Simulation summary

* Lu5In3O [I4/mcm]: r²SCAN nearest neighbours (Lu–O) 2.19 Å, nearest neighbours (In–In) 2.97 Å, nearest neighbours (Lu–In) 3.06 Å
* MgFe₄(PO₄)₄ [P-1]: r2SCAN+U nearest neighbours (P–O) 1.52 Å, nearest neighbours (Fe–O) 1.87 Å, nearest neighbours (Mg–O) 2.06 Å
* Co₆Ga₅ [C2/m]: r²SCAN magnetisation 0.69 T, spin polarisation at Fermi level -10 %
* LaScZn₂ [P4/mmm]: r²SCAN absorption of a small sphere in water (400 to 700 nm) 18 μm²/μm³, absorption of a small sphere in water (700 to 1350 nm) 5.8 μm²/μm³
* Mg9Si5 [P63/m]: r²SCAN energy above hull 70 meV/atom, cohesive energy 2.89 eV/atom, density 2.20 g/cm³
* Zn4B6O13 [I-43m]: r²SCAN density 4.26 g/cm³, energy above competing phases -32 meV/atom, cohesive energy 5.74 eV/atom
* defect chalcopyrite mercury thiogallate [I-4]: LDA (remark: doubtful: it includes the strain energy of another functional's geometry) formation energy -0.7 eV per atom
* Cu₄Zr₂Se₃S₃ [Cm], (001) plane strained biaxially by -3%: GGA-PBEsol lowest optical phonon at the zone centre (negative if imaginary) 48.34 cm⁻¹